Simulation summary

| Compound | Space group | Case | Functional | Remark | Result | lab value |
|---|---|---|---|---|---|---|
| cubic Y2O3 | Ia-3 | Si on Y's site next to a vacancy of O | PBE0 | some electrons of Si_Y(-2) may be the host's own | binding energy E$_{b}$ (isolated defects minus complex) for Si$_{Y}$[−2] + V$_{O}$[−1] → (Si$_{Y}$–V$_{O}$)[−3] 1.57 eV | - |
| NbRuCo$_{2}$ | P4/mmm | - | PET-OMat-S (machine-learned potential) | - | lowest q = 0 optical phonon frequency ν$_{opt}$ (minus sign if imaginary) 153.7 1/cm | - |
| V$_{4}$Pt | C2/m | - | BEEF-vdW | - | volume 14 Å^3/atom | - |
| CaMgPd$_{2}$Ga$_{2}$ | P-3m1 | - | r²SCAN | - | heat of formation -0.7 eV/atom | - |
| Ra$_{2}$MnB$_{6}$O$_{12}$ | R-3 | - | r²SCAN+U | - | energy above the convex hull 0.0 meV per atom; density 4.93 g/cm3; formation energy with SOC -2.820 eV/atom | - |
| HfIrZn$_{2}$ | Pmmn | - | r²SCAN | - | elastic stiffness C44 79.6 GPa; elastic stiffness C55 48.8 GPa; elastic stiffness C66 66.9 GPa | - |
| TiIrPdAl | I-4m2 | - | r²SCAN | - | unscreened intraband plasma energy 2.27 eV; lowest principal unscreened plasma frequency 1.92 eV; lowest plasmon energy ħω_pl 13.43 eV; solar absorptance of an opaque sample 46 %; daylight transmittance of a 10 nm film 20 %; width of the energy range where the principal components of Re ε differ in sign 0.00 eV | - |
| alpha-quartz SiO$_{2}$ | P3$_{2}$21 | (As$_{Si}$–Hf$_{Si}$) defect complex | PBE0 | As_Si–Hf_Si(-1) has rearranged away from the named sites; the host may rearrange around As_Si–Hf_Si(-1) | (−1/+1) transition level above the valence band 4.30 eV | - |
| Lu/InAlP$_{2}$(110) contact | - | - | r²SCAN with HSE06 band edges | this method failed a lab check: a barrier's change between two contacts on one III–V crystal; this method failed a lab check: a barrier's change between two nitrides or other such compounds on Si or Ge | Schottky barrier Φ$_{n}$ 0.81 eV; Schottky barrier Φ$_{p}$ 1.42 eV | - |
| Hf$_{3}$NbN$_{4}$ | R-3m | (11-20) surface plane, thickness t = 6.3 Å | r²SCAN+rVV10 | - | work function Φ 3.4 eV | - |
| Si$_{0.69}$Mg$_{0.31}$O$_{0.46}$N$_{0.82}$ glass | - | - | r²SCAN+rVV10 | a learned potential made the glass | dielectric constant (electronic part) 3.50; static dielectric constant κ 9.24 | - |
| Sr$_{2}$SnS$_{4}$ | P2$_{1}$/c | - | r²SCAN+rVV10 | - | energy above the convex hull 46 meV per atom; cohesive energy E$_{c}$ 4.43 eV/atom; density 3.85 g/cm3; formation energy with SOC -1.620 eV/atom | Sr2SnS4 (orthorhombic): density 3.66 g/cm³ (calculated from larger X-ray cell) |
| NaCoF$_{6}$ | R-3 | - | r²SCAN | - | lowest q = 0 optical phonon frequency ν$_{opt}$ (minus sign if imaginary) 48.11 1/cm | - |
| WP$_{2}$O$_{7}$ | Pa-3 | - | r²SCAN+U | - | net spin moment 0.0 μ_B/atom | - |
| Pd$_{2}$NiGa | Fm-3m | - | r²SCAN | - | free-carrier plasma frequency 4.42 eV; Fermi-surface rms average of v$_{F}$ 4.06 ×10⁵ m/s; ρ$_{0λ}$ product 10.8 ×10⁻¹⁶ Ω m² | - |
| LaRhAl$_{5}$ | P4/mmm | - | r²SCAN | - | heat of formation -0.6 eV/atom | - |
| SrTeSe$_{2}$ | Cmc2$_{1}$ | - | r²SCAN+rVV10 | - | m*$_{h}$,∥c 0.71 m_0; hole effective mass along a 1.1 m_0; m$_{h}$* (∥ b) 1.8 m_0 | - |
| TiTe$_{3}$ | P2$_{1}$/m | (100) surface plane | r²SCAN+rVV10 | - | work function Φ 4.6 eV | - |
| Tl$_{2}$OsBr$_{4}$Cl$_{2}$ | C2/m | - | r²SCAN+rVV10 | - | EFG V$_{zz}$ (Cl) 15.0 ×10²¹ V/m²; Cl-site field-gradient asymmetry parameter 0.01; Cl quadrupolar coupling magnitude 29.7 MHz; highest Cl NQR frequency 14.8 MHz | - |
| LiAlS$_{2}$ | P3m1 | - | r²SCAN | - | lowest q = 0 optical phonon frequency ν$_{opt}$ (minus sign if imaginary) 152.0 1/cm; Tr(κ$_{L}$)/3 at 300 K 7.478 W/mK; in-plane (⊥ c) lattice thermal conductivity at 300 K 8.593 W/mK; lattice thermal conductivity parallel to c (300 K) 5.247 W/mK; isotopically pure lattice thermal conductivity κ$_{pure}$ at 300 K, averaged over x, y and z 7.528 W/mK | - |
| SrB$_{2}$Se$_{6}$ | Cmc2$_{1}$ | - | r²SCAN and r²SCAN+rVV10 | - | refractive index for polarisation parallel to the a-axis 2.594; index of refraction for b-polarized light 2.317; n (E ∥ c) 2.205 | - |
| MnFe$_{2}$Co$_{3}$ | Cmmm | (010) surface plane, thickness t = 12.0 Å | r²SCAN | - | DOS within ~0.2 eV of E$_{F}$ 0.585 states/eV per atom; degree of spin polarisation around E$_{F}$ -46.24 %; maximum spin magnetic moment on a single atom 4.030 μ_B | - |
| Rb$_{3}$Nb(O$_{2}$)$_{4}$ | I-42m | - | r²SCAN | - | Fröhlich α (electrons) 9.92; Fröhlich α (holes) 15.1; effective LO phonon energy ħω_LO 25 meV | - |
| Ca$_{2}$NpS$_{4}$ | Pbam | - | r²SCAN shifted to the HSE06 gap | - | computed offset of the absorption onset above the band gap 0.17 eV; E$_{onset}$ (direct absorption, α = 10/μm) 3.05 eV; absorption coefficient at 589 nm from direct transitions 0.00 per μm; maximum theoretical PV efficiency for a 0.5-micrometer-thick absorber (direct absorption only) 9.8 % | - |
| monoclinic Ti₆TaMoGe₄ | C2/m | - | PET-OMat-S (machine-learned potential) | without LO-TO splitting | maximum zone-center phonon frequency (no LO-TO splitting) 307 1/cm | - |
| Ga2TeSe2 | I41md | holes | r²SCAN+SOC | - | peak relaxation-time-normalized power factor at 300 K with S at least 100 μV K⁻¹ in absolute value 2.6 ×10¹⁰ W/(m K² s) | - |
| CrNi | P4/mmm | on the lattice of CrPt | GGA-PBEsol | - | net spin moment 0.0 μ_B/atom | - |
| CuZn2GaTe4 | I-42m | temperature: 900, carriers: holes, doping: 19 | r²SCAN | - | longitudinal elastic modulus (AMSET input) 88 GPa | - |
| K$_{2}$Ni$_{3}$Te$_{4}$ | Fmmm | - | r²SCAN+rVV10 | - | average electron effective mass 0.61 m_0 | - |
| o-LiBH$_{4}$ | - | - | r²SCAN | - | elastic stiffness C11 15.3 GPa; elastic stiffness C12 7.2 GPa; elastic stiffness C13 14.9 GPa; elastic stiffness C22 36.0 GPa; elastic stiffness C23 13.1 GPa; elastic stiffness C33 29.9 GPa | - |
| Ca2InGa6 | P-3m1 | - | r²SCAN | - | B$_{0}$ 57 GPa | - |
| Ta2PtSe2S4 | C2/m | - | HSE06 | - | computed E$_{g}$ 0.0 eV | - |